DFT results

pyrochlore In2Ge2O7 (331) was studied in DFT (r2SCAN) (remark: may be polar), where its surface energy equals 1.52 J/m².
Sc3Bi2As (No. 70) was studied in r2SCAN+rVV10, where its nearest neighbours (Sc–As) equals 2.77 Å and its nearest neighbours (Sc–Bi) equals 2.91 Å.
Pt2Bi (No. 12) was studied in DFT (r2SCAN), where its states at Fermi level with spin-orbit coupling equals 0.57 per eV per atom.
Within DFT (r2SCAN), AlAsTe (No. 198) is found to have a bulk over shear modulus of 1.60, a longitudinal sound speed of 4.74 km/s, a transverse sound speed of 2.77 km/s, a mean sound speed of 3.07 km/s, a Debye temperature of 321 K and a minimum lattice thermal conductivity of 0.71 W/(m K).